Calculated properties

orthorhombic magnesium silicon nitride, temperature: 300, mass of: Si, mass: 72.6 by Boltzmann equation in the hybrid HSE06, with Si's mass set to 72.6 -> ⟨κ$_{l}$⟩ (300 K, BTE, HSE06, one element assigned a different mass) 62.66 W m-1 K-1, phonon thermal conductivity κ$_{ph}$ in the best heat-conducting direction at room temperature from HSE06 Boltzmann transport, with the mass of one atomic species altered 65.78 W m-1 K-1, HSE06 Boltzmann-transport lattice thermal conductivity κ$_{l}$ along the poorest-conducting direction at room temperature after mass substitution on one element 57.40 W m-1 K-1, phonon thermal conductivity anisotropy (highest/lowest direction) at room temperature from the Boltzmann equation in HSE06, with mass substitution on one element 1.15, average isotopically pure lattice thermal conductivity at room temperature (BTE, HSE06, atomic mass of one element changed) 65.48 W m-1 K-1, mean relative phonon linewidth at room temperature (BTE, HSE06, one element's mass changed) 0.49 %